Simulation summary

Q: What does PBEsol+DMFT give for CoNbTi2Hf3Sb2 (space group #38)?
A: The γ_el is 15.993 mJ/(mol K²).